Simulation summary

Crystal & Symmetry & Case & Method & Remark & Result \\
\hline
wolframite indium orthotantalate & P2/c, No. 13 & - & r²SCAN & - & formation energy from the elements -2.6 eV atom⁻¹ \\
C4H10I3NZr & P-1, No. 2 & - & r²SCAN+rVV10 & - & Bader volume averaged over N sites 12.6 Å³; Bader volume averaged over H sites 7.0 Å³; Bader volume averaged over Zr sites 14.0 Å³; Bader volume averaged over C sites 9.0 Å³; Bader volume averaged over I sites 47.3 Å³ \\
ScFe8In4 & I4/mmm & - & r²SCAN & - & maximum local moment m_max 3.07 μB; magnetization 1.20 T; modulus of the electron spin polarization P(EF) 24 %; energy gain of the FM state over the most stable alternative spin configuration 177 meV per magnetic atom \\
TiNbCu2Ge4 & P4mm & - & r²SCAN & - & ε1 at 633 nm 3.9; imaginary permittivity ε″ at 633 nm 28 \\
Y3AuGa3Ge2 & P-62m & - & r²SCAN & - & calculated electronic band gap 0.0 eV \\
Al4 Ni1 Pt4 Ru3 & Cm, No. 8 & neutral aluminum-site vacancy (V_Al) (next to 3 Al, 4 Pt and 3 Ru), 36-atom cell, from the pure elements & r²SCAN+SOC & doubtful: it includes the strain energy of another functional's geometry & E_form 1.8 eV \\
Ba1 In1 Ni1 (20-1) surface & C2/m, No. 12 & Ba-terminated, with In beneath & r²SCAN & - & displacement of surface barium atoms away from the middle of the slab -0.27 Å \\
Ag2 Ba1 Br8 Ce1 & P-1, No. 2 & - & r²SCAN+rVV10 shifted to the HSE06 gap & - & calculated absorption onset relative to the band gap 0.14 eV; threshold energy for direct absorption of 10 per micrometer 1.84 eV; direct-transition absorption coefficient α(589 nm) 6.0 per μm; ideal solar cell efficiency for a 0.5 μm thick absorber with direct absorption only 28.6 % \\
Au2 La5 Ni1 & Pbam, No. 55 & - & r²SCAN & - & hyperbolic spectral bandwidth Δ(ħω) 0.00 eV; average interband ε₂ between 800 and 2500 nm 47 \\
Ag4 Al7 & C2/m, No. 12 & - & r²SCAN & - & C44 36.5 GPa; C55 52.5 GPa; C66 42.4 GPa; C15 -9.0 GPa; C25 -2.6 GPa; C35 2.0 GPa \\
orthorhombic Sr2ScGaO5 & - & oxygen-site vacancy (V_O), site 8c at 0.01 0.75 0.25 & r²SCAN with HSE06 band edges & further charges may be stable & zero-phonon transition energy for hole capture by the q = +1 defect 3.04 eV; lattice relaxation energy for hole capture by the +1 charge state 1.03 eV; average phonon energy for hole capture in charge state +1 55 meV; HR factor S, lower limit (h⁺ capture, charge state +1) 18.7; classical energy barrier for hole capture by multiphonon emission at charge +1 0.97 eV; photoluminescence peak energy for radiative recombination of a valence-band hole with the defect in charge state +1 2.01 eV \\
distrontium germanide & Fm-3m, No. 225 & temperature: 600, bands: hse06, carriers: electrons, doping: 19 & strained cells' levels (r²SCAN, without spin-orbit coupling) & - & CBM deformation potential E_def 3.0 eV \\
Na4HgBr4 & I4/m & - & r²SCAN+rVV10 shifted to the HSE06 gap & - & threshold energy for direct absorption of 1 per micrometer 5.03 eV; calculated absorption onset relative to the band gap 0.09 eV; threshold energy for direct absorption of 10 per micrometer 5.16 eV; direct-transition absorption coefficient α(589 nm) 0.00 per μm; ideal solar cell efficiency for a 0.5 μm thick absorber with direct absorption only 0.0 % \\
In1 S2 Sc1 & R3m, No. 160 & - & r²SCAN & - & maximum effective transverse piezoelectric coefficient e31,f 1.13 C/m²; maximum energy harvesting figure of merit 1.4 GPa \\
Au1 Ta3 (110) surface & P4/mmm, No. 123 & 7.1 Å film & r²SCAN & - & electron work function 4.6 eV \\
Br1 Cd1 Sb1 Sr1 & R-3m, No. 166 & - & r²SCAN+rVV10 & - & average volume per atom 32 A^3/atom \\